Computed values

Compound, Symmetry, System, Theory, Result
Ba₇FeB₆O₁₈, "P-1, #2", "(001)-oriented surface, Ba-terminated, with 3 O beneath and, on the other side, BO-terminated, with BaO₂ beneath", r2SCAN, mean surface energy γ 0.69 J/m2; energy of filled surface states above the top of the valence band 0.31 eV; azimuthally averaged mean surface stress (tensile > 0) -0.3 N/m
BiMg30NiO32, Pmmm, -, r2SCAN+U, electron m* (∥ a) 0.58 m₀; electron mass parallel to the b-axis 0.60 m₀; electron effective mass m_e* along the c direction 0.62 m₀
LiYS2, I41/amd, -, r2SCANh, calculated band gap E_g 3.0 eV
MoAc₂O₆, "I4₁/acd, #142", -, HSE06, calculated band gap E_g 3.9 eV